Calculated properties

| formula | symmetry | case | functional | remark | net magnetic moment [μB per atom] |
|---|---|---|---|---|---|
| monoclinic NiS₄V₂ | C2/m, no. 12 | - | r2SCAN | - | 0.29 |
| orthorhombic CuGaGe₂P₄ | Pmm2, no. 25 | - | r2SCAN+rVV10 | - | 0.00 |
| hexagonal IrP₂Ti₆ | P6̄2m, no. 189 | - | r2SCAN | - | 0.00 |
| trigonal Al₂Au₁₄Ni₄₃ | P3̄, no. 147 | - | r2SCAN | the magnetic order is undecided | 0.52 |
| hexagonal Ba₃Fe₂O₉Te | P6₃mc, no. 186 | - | r2SCAN+U | - | 0.00 |
| monoclinic HfS₈SnV₂ | P2/m, no. 10 | constrained to the SnHfNb₂S₈ lattice | HSE06+D3(BJ) | doubtful: the cell isn't fully relaxed | 0.17 |
| hexagonal Ag₂Al₃Eu | P6/mmm, no. 191 | - | r2SCAN | - | 0.00 |
| CaCu5-type lanthanum pentanickel | - | - | LAK | - | 0.35 |
| TiFeCuGa | F-43m | - | r2SCAN | - | 0.00 |
| tetragonal Au₂La₃ | I4/mmm, no. 139 | - | r2SCAN | - | 0.00 |
| monoclinic Ca₂P₄PuU | P2/m, no. 10 | - | r2SCAN | - | 0.75 |
| Cd4Te3Se | Pmm2 | - | r2SCANh | - | 0.00 |